First-principles data

Task: estimate the r2SCAN+rVV10 result for a (010)-oriented BaMg2Se3 surface [Immm] (BaMg2Se3-terminated, with BaMg2Se3 beneath).
Answer: outward shift δz of outer Ba atoms with respect to mid-slab -0.27 Å and outward shift δz of outer Mg atoms with respect to mid-slab -0.11 Å

Q: What does r²SCAN give for a (001)-oriented B33 TiNi surface [Cmcm] (TiNi-terminated, with TiNi beneath)?
A: The outward shift δz of outer Ti atoms with respect to mid-slab is -0.12 Å and the outward shift δz of outer Ni atoms with respect to mid-slab is -0.08 Å.

Task: estimate the r²SCAN result for a (001)-oriented Sc6S5 surface [C2/m] (terminated by half a layer of S, with 3 Sc beneath).
Answer: outward shift δz of outer S atoms with respect to mid-slab 0.02 Å

Task: estimate the r²SCAN result for a (100)-oriented YCo4B4 surface [P4_2/nmc] (B-terminated, with half a layer of Co and YCo2B2 beneath).
Answer: outward shift δz of outer B atoms with respect to mid-slab -0.39 Å